First-principles data

* Ca3BiN(100) [Pm-3m]/ScAlN2(010) [Pmc21] [wurtzite (10-10)] junction, lattice match 3: r2SCAN+rVV10 with HSE06 band edges band offset VBM(Ca3BiN) − VBM(ScAlN2) 1.88 eV, band offset CBM(Ca3BiN) − CBM(ScAlN2) -1.62 eV